DFT results

When ZnHfN₂ (#156) is calculated with strained cells' levels (r2SCAN, without spin-orbit coupling), the valence-band deformation potential is 1.3 eV.
We ran strained cells' levels (r2SCAN, without spin-orbit coupling) on Nb2Pd3Se8 (Pbam) and found that its valence-band deformation potential is 1.8 eV.
We ran strained cells' levels (r2SCAN, without spin-orbit coupling) on Ag2HgP8 (P21/c) (temperature: 300, bands: hse06, carriers: holes, doping: 19) and found that its valence-band deformation potential is 2.1 eV.
We ran strained cells' levels (r2SCAN, without spin-orbit coupling) on BiSbTe₃ (#11) (temperature: 600, bands: hse06, carriers: holes, doping: 19) and found that its valence-band deformation potential is 5.0 eV.